DFT (PBEsol) gives trigonal VMoC (P31m) a volume of the unit cell of 102.7 Å³ and a number of atoms in the cell of 9.

r²SCAN+rVV10 gives Au2RuO6 (P21/c) a volume of the unit cell (36 atoms) of 427.3 Å³.